DFT results

When Zr5Mo (space group Cmmm) is calculated with BEEF-vdW, the conventional cell volume (Z = 2) is 263.2 Å³ and the volume per atom is 21.94 Å³.
We ran optB86b-vdW on La2Bi2In2O (space group I4/mmm) and found that its unit-cell volume (Z = 2) is 405.1 Å³.